First-principles data

According to PBE, FeNb₅Sn₂ (space group I4/mcm, no. 140) has a conventional cell volume (32 atoms) of 587.2 Å³ and a volume per atom of 18.35 Å³.
According to PBE+D4, wurtzite GaSb (space group P63mc) has a conventional cell volume (4 atoms) of 114.1 Å³.
According to PBEsol, HfO₈Si₂Sn (space group Immm, no. 71) has a conventional cell volume (Z = 2) of 241.3 Å³.
According to revPBE, BaCaTi2O6 (space group Amm2) has a conventional cell volume of 271.7 Å³ and a number of formula units Z of 2.
According to r2SCAN, Ge₄Ni₆Sc (space group P6̄m2, no. 187) has a conventional cell volume (Z = 1) of 143.6 Å³.
At the PBE level, N₃Nb₂Ta (space group Cm, no. 8) shows a conventional cell volume of 262.7 Å³ and a number of formula units Z of 4.
According to HSE06+D3(BJ), C₆Cl₄S₄ (space group P2₁/c, no. 14) has a conventional cell volume of 559.0 Å³ and a number of atoms in the cell of 28.
At the r2SCAN level, IrLa₅Se₄ (space group I4/mmm, no. 139) shows a conventional cell volume of 566.2 Å³ and a number of formula units Z of 2.
According to PBEsol, Cu2SiS2Se (space group Imm2) has a conventional cell volume of 217.6 Å³ and a number of formula units Z of 2.
At the BEEF-vdW level, CrNb₂Si₆ (space group C222, no. 21) shows a conventional cell volume of 248.5 Å³ and a number of atoms in the cell of 18.
At the PBE0 level, Ge₄Hf₅O₂₄Ti₃ (space group C2, no. 5) shows a conventional cell volume of 738.0 Å³ and a number of formula units Z of 2.
According to PET-OMat-S (machine-learned potential), GaNaTe₂ (space group I4/mcm, no. 140) has a conventional cell volume (16 atoms) of 474.3 Å³.